CaCl₂F₂Sr (P4mm); r2SCAN+rVV10; unit cell volume 108.8 Å³; number of formula units Z 1
fluorite-type Al₂Cu; PBE; volume of the conventional unit cell (12 atoms) 193.4 Å³
ordered Ga₀.₅Al₀.₅N (Pm); PBEsol; volume of the unit cell 174.6 Å³; number of atoms in the cell 16
Ni5Ag4 (I4/m); EAM (force field); volume of the conventional unit cell (Z = 2) 259.4 Å³; volume per atom 14.41 Å³
AsRb₂Tl (Amm2); CAM-B3LYP; conventional cell volume 323.5 Å³; number of atoms in the cell 8; volume per atom 40.44 Å³
Fe₄NbV (F4̄3m); r2SCAN; conventional cell volume (Z = 4) 314.3 Å³
Te2I (Pnma); r2SCAN+rVV10; volume of the conventional unit cell 889.7 Å³; number of atoms in the cell 24
AgPt₈ (I4/mmm); r2SCAN; volume of the conventional unit cell (Z = 2) 281.7 Å³; volume per atom 15.65 Å³
Hg₃Te₄Tl₂ (C2/c); r2SCANh; cell volume V 1227 Å³; number of atoms in the cell 36
Y6WO12 (R-3); PET-OMAD-S (machine-learned potential); unit cell volume (hexagonal axes, Z = 3) 756.1 Å³
ordered CdSe₀.₂₅Te₀.₇₅ (I4̄2m); r2SCAN; unit cell volume 536.8 Å³; number of atoms in the cell 16
ZrTaV2Se6 (P21); r2SCAN+rVV10; cell volume 1243 Å³; number of formula units Z 6; volume per atom 20.71 Å³
F₆LuNaTl₂ (Fm3̄m); r2SCAN; volume of the conventional unit cell 667.6 Å³; number of atoms in the cell 40; volume per atom 16.69 Å³
L10 NiPt; r2SCAN; cell volume V 26.23 Å³; number of atoms in the cell 2
Ge₄MoTaTi₆ (C2/m); MACE-MPA-0 (machine-learned potential); volume of the conventional unit cell 379.0 Å³; number of atoms in the cell 24
CaCu₂Sn (P6₃/mmc); r2SCAN; cell volume V 164.9 Å³; number of atoms in the cell 8
As₂CaCs₂Mg (P4̄m2); PBEsol; cell volume V 196.0 Å³; number of formula units Z 1
BiCs₂Tl (Fm3̄m); r2SCAN; cell volume 750.4 Å³; number of formula units Z 4
Co₃FePt (P2₁/m); PET-OMat-S (machine-learned potential); unit cell volume (Z = 2) 121.4 Å³; volume per atom 12.14 Å³
Co₂FeGa (P4/mmm); TM; unit cell volume 45.33 Å³; number of formula units Z 1
OV₂ (P3̄m1); r2SCAN; unit-cell volume (Z = 1) 31.33 Å³
As₂BaPt (Cmcm); r2SCAN; unit cell volume 426.7 Å³; number of atoms in the cell 16
B₂NiW (Pnma); r2SCAN; cell volume V (Z = 4) 145.8 Å³
CaKSb (P6₃/mmc); mBEEF; conventional cell volume 196.6 Å³; number of atoms in the cell 6
Mo₂Ti (Cmmm); r2SCAN; volume of the unit cell (12 atoms) 187.7 Å³
Br₂Cl₄Rb₂Ru (I4/mmm); MACE-MPA-0 (machine-learned potential); volume of the unit cell 563.2 Å³; number of formula units Z 2
Al₂Te₃ (I4₁md); HSE06; cell volume V (20 atoms) 717.1 Å³
Cd₅S₂Te₃ (Imm2); r2SCAN; volume of the conventional unit cell 617.9 Å³; number of formula units Z 2; volume per atom 30.89 Å³
Nb5Se2 (I4/mmm); r2SCAN; unit cell volume 271.7 Å³; number of formula units Z 2; volume per atom 19.41 Å³
YNiAu (P21/c); PBEsol; unit-cell volume 217.8 Å³; number of atoms in the cell 12
FeMnO₆Sr₂ (P4/mmm); PET-OMat-S (machine-learned potential); cell volume (Z = 1) 118.1 Å³; volume per atom 11.81 Å³
Cd₆S₃Se₂Te (P1); r2SCAN; volume of the unit cell (12 atoms) 335.9 Å³